InAl3P4 (space group P-43m), Sn atom occupying an In lattice site, under the most favorable growth conditions for the defect / r2SCAN with HSE06 band edges (remark: further charges may be stable) / defect formation energy with E_F halfway between the VBM and CBM -0.04 eV
PbMnO(BO3) (space group Pnma) / r2SCAN+U (remark: without LO-TO splitting) / highest-frequency Γ mode without LO–TO splitting 1326 cm^-1